DFT results

Cu2GaAlS4 (I-4); r2SCAN; strain at the best match to Ge(001) that keeps its symmetry 6.9 %; smallest cell that fits Ge(001) within 2% 145 Å²; strain at the best simple match to Ge(001) that keeps its symmetry 6.88 %; strain at the best simple match to Ge(001) 6.9 %